lithium fluoride by r2SCAN → cell volume (8 atoms) 63.52 Å³
intermetallic ScCuBe4 (Cmmm) by r2SCAN → cell volume 131.5 Å³, number of atoms in the cell 12
scandium lead bismuth oxide ScPb2BiO6 (Imm2) by PBE → cell volume 301.5 Å³, number of atoms in the cell 20
FeAg3F7 (Cmmm) by SevenNet-0 (machine-learned potential) → cell volume (22 atoms) 329.6 Å³, volume per atom 14.98 Å³
YScAg4 (P-1) by PET-OMat-S (machine-learned potential) → cell volume 122.1 Å³, number of atoms in the cell 6
intermetallic FePtCo14 (Amm2) by r2SCAN → cell volume (Z = 2) 357.0 Å³
ScZnAsO (R-3m) by r2SCAN → cell volume (hexagonal axes, 24 atoms) 374.5 Å³
magnesium zirconium tin oxide Mg2ZrSnO6 (Fm-3m) by LDA → cell volume 504.9 Å³, number of atoms in the cell 40, volume per atom 12.62 Å³
intermetallic TaNb3Pt (Cmmm) by PET-MAD-S 1.6 (machine-learned potential) → cell volume (Z = 4) 349.6 Å³
Sb2O2Se (P21/m) by MACE-MPA-0+D3(BJ) (machine-learned potential) → cell volume (10 atoms) 212.0 Å³
lanthanum silver tin selenide La3AgSnSe7 (P63) by HSE06 → cell volume (Z = 2) 644.4 Å³
ruthenium nickel platinum silicide Ru2NiPtSi2 (P4/mmm) by r2SCAN → cell volume 76.25 Å³, number of formula units Z 1, volume per atom 12.71 Å³
Al3PAs2 (P3m1) by MS2 → cell volume 132.7 Å³, number of atoms in the cell 6
Cd2Ge2AsP2Sb (C2) by PBEsol → cell volume 397.2 Å³, number of formula units Z 2
lead mercury telluride PbHgTe2 (R-3m) by PBEsol → cell volume (hexagonal axes) 360.8 Å³, number of formula units Z 3
cesium strontium uranium selenide Cs2Sr2USe6 (C2/m) by r2SCAN+rVV10 → cell volume 814.0 Å³, number of atoms in the cell 22
silver antimonate (P-1) by r2SCAN → cell volume 138.9 Å³, number of formula units Z 2, volume per atom 13.89 Å³
Y3N2Br3 (C2/m) by HSE06 → cell volume (16 atoms) 388.0 Å³
Ga4SnO8 (C2/m) by r2SCAN → cell volume (Z = 2) 300.3 Å³
V5O6 (C2/m) by r2SCAN → cell volume (22 atoms) 219.8 Å³, volume per atom 9.990 Å³
CoNiSe4 (P2/m) by PBEsol → cell volume 101.1 Å³, number of atoms in the cell 6, volume per atom 16.86 Å³
hafnium zirconium oxide HfZr3O8 (C222) by MACE-MPA-0 (machine-learned potential) → cell volume (24 atoms) 355.6 Å³
B4N3P (Cm) by r2SCAN → cell volume 117.3 Å³, number of atoms in the cell 16, volume per atom 7.334 Å³
tantalum niobium carbide TaNbC2 (P4/mmm) by WC → cell volume 44.19 Å³, number of formula units Z 1, volume per atom 11.05 Å³